Simulation summary

- Zr3TiC2Sn2 (No. 156), uniaxial [11-20] strain of +2.4%: PET-OMAD-S (machine-learned potential) average volume per atom 17.0 Å3/atom
- BaUO4 (No. 57), neutral fluorine interstitial defect, calculated in a cell of 24 atoms: PBEsol calculated max. energy gap near EF 1.606 eV, calculated occupied-unoccupied gap 0.232 eV
- La2SF4 (No. 166): r²SCAN S NQCC (absolute value) 2.13 MHz, highest S NQR frequency 1.06 MHz
- AgInTeS (Cc), holes: r2SCAN + SOC (remark: The undoped crystal's own electrons and holes change the coefficient by 10 μV/K or more up to 10¹⁹ per cm³ at 900 K, and the second set's often at heavier doping and lower temperature too. Those values, of which some even have their sign reversed, hang on the gap, and on giving electrons and holes the same relaxation time. r2SCAN usually makes a gap too narrow. HSE06 gives these bands a gap of 1.09 eV) Seebeck coefficient at 600 K and a carrier concentration of 1e+18 cm⁻³ 582 uV/K, Seebeck coefficient at 600 K and a carrier concentration of 1e+19 cm⁻³ 396 uV/K, Seebeck coefficient at 600 K and a carrier concentration of 1e+20 cm⁻³ 227 uV/K, Seebeck coefficient at 600 K and a carrier concentration of 1e+21 cm⁻³ 106 uV/K
- BaV2O6 (P-31m): HSE06 calculated VBM–CBM gap 2.85 eV
- C49H26 (No. 1): r²SCAN r2SCAN Eg w/o SOC 1.47 eV
- ZnS (P3m1), at 300 K: r²SCAN 50% quantile of the κL-weighted phonon frequency distribution 48 1/cm, 90% quantile of the κL-weighted phonon frequency distribution 104 1/cm
- ScNiRhIn (F-43m): r²SCAN dNN(Ni–In) 2.74 Å, dNN(Sc–Ni) 2.74 Å, dNN(Sc–Rh) 2.74 Å
- LaFe2SiP (No. 107): PBEsol+DMFT largest local d moment surviving at long times in the paramagnet 0.172 μB, maximum instantaneous local moment of a d shell 1.689 μB, quasi-particle mass in units of the bare band mass 1.251
- La3Au3Bi4 (No. 220), tellurium-on-bismuth substitution: r2SCAN+rVV10 with HSE06 band edges (1+/0) charge transition level above the VBM 0.77 eV, (1+/0) charge transition level below the CBM 0.00 eV
- Y3Rh3In2 (No. 193), neutral missing yttrium atom, calculated in a cell of 32 atoms: HSE06 density of states within about 0.4 eV of the Fermi energy 0.490 states/eV per atom
- CmAsO4 (I41/a): r²SCAN electron band mass 0.52 m_e
- Ba3MgSb2O9 (P63/mmc), holes: r2SCAN + SOC Seebeck coefficient at 900 K and a carrier concentration of 1e+18 cm⁻³ 825 uV/K, Seebeck coefficient at 900 K and a carrier concentration of 1e+19 cm⁻³ 627 uV/K, Seebeck coefficient at 900 K and a carrier concentration of 1e+20 cm⁻³ 430 uV/K, Seebeck coefficient at 900 K and a carrier concentration of 1e+21 cm⁻³ 240 uV/K
- monoclinic Ga2O3, interstitial oxygen next to an aluminum-on-gallium substitution: HSE06 net spin magnetic moment ms at defect charge +1 1 μB, net spin magnetic moment ms at defect charge 0 0 μB, net spin magnetic moment ms at defect charge -2 0 μB
- ZnInGa2As3Te (No. 31): r2SCAN+rVV10 formation energy with respect to competing phases 43 meV atom⁻¹, cohesive energy per atom 3.16 eV per atom
- Y2Co17C (C2/m): r²SCAN dNN(Co–C) 1.86 Å, first-neighbor distance r(Co–Co) 2.29 Å, dNN(Y–C) 2.45 Å
- TiMo3W2PtAl (No. 6): r2SCAN-L density of states within about 0.4 eV of the Fermi energy 0.936 states/eV per atom, mixing energy relative to TiMo5PtAl and TiW5PtAl in the Pmm2 structure 5.834 meV atom⁻¹
- ThRh2B2C (No. 139): PBEsol + SOC plasma frequency ωp 4.3 eV, root mean square electron velocity on the Fermi surface 0.68 ×10⁶ m/s, N_↑(EF) + N_↓(EF) 0.19 per eV per atom, electron–phonon coupling constant λ 0.24, transport e-ph coupling strength (λtr) 0.24, phonon energy at which the cumulative transport electron-phonon coupling reaches half its total 20 meV
- NiSiSb (No. 14): r²SCAN D(EF) with spin-orbit interaction 0.11 per eV per atom
- Cs2CrTe3O12 (R-3m): r²SCAN ΔHf -1.49 eV per atom
- LiZrCu4 (No. 216), [110], [001] shear strain component = +4.5%: PET-MAD-S 1.6 (machine-learned potential) (remark: without LO-TO splitting) highest Γ-point phonon frequency 377 1/cm
- V2O(PO4) (I41/amd): r2SCAN+U average volume per atom 11.3 Å3/atom
- Hf6PdSn2 (No. 189): r²SCAN Pd-site Vzz 17.5 ×10²¹ V/m², quadrupole asymmetry parameter for palladium 0.00, Pd NQCC (absolute value) 279 MHz, highest Pd NQR frequency 83.8 MHz, Sn-site Vzz 13.3 ×10²¹ V/m², quadrupole asymmetry parameter for tin 0.00
- InSbO3 (No. 160), external pressure of 4.5 GPa: PBEsol static relative permittivity 10.7